{"compound": "PdCd2In", "space_group": "P63cm", "system": "treated as non-magnetic", "method": "r2SCAN", "theoretical density [g/cc]": 9.19, "cohesion energy [eV/atom]": 2.47, "electronic DOS g(EF) [per eV per atom]": 0.233}
{"compound": "Co5Rh2", "space_group": "C2/c", "method": "r2SCAN", "E_f [eV/atom]": 0.0}
{"compound": "FeCo2AlC", "space_group": "P4/mmm", "system": "under biaxial strain of +1% in the (100) plane", "method": "WC", "magnetization M [μB per atom]": 0.2}
{"compound": "Al3SeS", "space_group": "P2/m", "method": "r2SCAN", "density of states within about 0.2 eV of the Fermi energy [states/eV per atom]": 0.182}